First-principles data

compound  space group  system  functional  remark  lowest optical phonon frequency at Γ (imaginary shown as negative) [cm⁻¹]
SrIrRhS6  P312  -  HISS  doubtful: it relaxed to a cell whose proportions differ from the given one's by over 8%  -373.0
Sb2Se2Te  R-3m  -  r²SCAN+D3(BJ)  -  47.58
FeN2 (iron dinitride)  Pnnm  -  PBEsol  -  260.1
Ba3OTe2  P-3m1  -  SevenNet-0 (machine-learned potential)  -  -124.6
Cl6Cu2Zr  R-3  -  r²SCAN+D3(BJ)  -  51.30
MgPb3Se2Te2  R3m  +2% biaxial strain in the (10-10) plane  PBEsol  -  35.20
Ag2ZnZr2  I4/mmm  -  PBEsol  -  86.98
chalcopyrite cadmium germanium phosphide  I-42d  -0.5% uniaxial strain along [001]  r2SCAN  -  64.59